PBEsol run on ordered ZnSe0.5S0.5 [No. 115] finished: B_0 = 72 GPa